Computed values

| Compound | Symmetry | System | Functional | Remark | Mask's best-focus shift between two pitches [nm] | Layer thickness d (OD = 3, λ = 193 nm) [nm] | Photomask dense-line image contrast [%] | Real part of the film's complex refractive index at 193 nm | k_film(193 nm) |
|---|---|---|---|---|---|---|---|---|---|
| TbZnSn | P63/mmc | gap: HSE06 | an index that was given by hand | with an index that was given by hand | 6.2 | 44 | 94.4 | 2.00 | 2.40 |